DFT results

Formula	Space group	Theory	Result
Ta4Pd	P-1	DFT-r2SCAN	conventional cell volume 87.13 Å³; number of atoms in the cell 5
Sc5BiTe4	Immm	DFT-r2SCAN	cell volume (20 atoms) 516.3 Å³
ScNi6Cu6	Immm	DFT-r2SCAN	volume of the unit cell (26 atoms) 308.9 Å³; volume per atom 11.88 Å³
KCdUCl6	P-31c	r2SCAN+U	unit-cell volume (Z = 2) 577.1 Å³; volume per atom 32.06 Å³
Ti3Ni4	I4/mmm	r2SCAN+rVV10	cell volume (14 atoms) 179.3 Å³
Mg3CdSe4	P-4m2	r2SCAN+D3(BJ)-ATM	unit-cell volume 212.5 Å³; number of formula units Z 1; volume per atom 26.57 Å³
CsCl-type RuSi	Pm-3m	DFT-PBEsol	volume of the conventional unit cell 24.61 Å³; number of formula units Z 1
PbHg2SnO5	P3m1	revPBE+D3(BJ)	conventional cell volume 142.9 Å³; number of formula units Z 1
pseudowollastonite-type strontium germanate	C2/c	DFT-r2SCAN	unit-cell volume (Z = 12) 961.2 Å³; volume per atom 16.02 Å³
SrTi3O4	P21/m	r2SCAN+U	conventional cell volume 207.0 Å³; number of formula units Z 2; volume per atom 12.94 Å³
Zr6CN4O	C2	PET-OMat-S (machine-learned potential)	cell volume (24 atoms) 296.4 Å³
OsGa3	P42/mnm	DFT-PBEsol	cell volume V (16 atoms) 282.6 Å³
Mg2ZnAsClI2	Pm	DFT-r2SCAN	volume of the conventional unit cell (Z = 1) 225.7 Å³
Cd2TeS	P4/mmm	DFT-PBEsol	unit cell volume 94.44 Å³; number of formula units Z 1
CaBiBS4	C2/m	rVV10	unit cell volume (28 atoms) 652.1 Å³; volume per atom 23.29 Å³
LiMg5TaO8	Immm	DFT-r2SCAN	unit cell volume 308.4 Å³; number of atoms in the cell 30
LaThAsN4	P21	r2SCAN+rVV10	volume of the conventional unit cell (Z = 2) 217.6 Å³; volume per atom 15.54 Å³
UCu4Au	F-43m	DFT-r2SCAN	cell volume V 362.2 Å³; number of formula units Z 4
Zr3RhZn3Ge2	P-62m	DFT-PBEsol	cell volume V (9 atoms) 149.8 Å³
Ta2Ru2RhCo3	C2/m	DFT-PBEsol	conventional cell volume 209.1 Å³; number of formula units Z 2; volume per atom 13.07 Å³
cubic antiperovskite Sr3BiN	-	DFT-r2SCAN	unit-cell volume 142.4 Å³; number of formula units Z 1
zinc-blende SiGe	F-43m	PET-MAD-S 1.6 (machine-learned potential)	unit cell volume 171.3 Å³; number of formula units Z 4
Mg14ZnMnO16	Pmmm	r2SCAN+U	volume of the conventional unit cell (Z = 1) 302.4 Å³; volume per atom 9.450 Å³
Zr4TiO10	Immm	DFT-r2SCAN	unit cell volume 319.1 Å³; number of formula units Z 2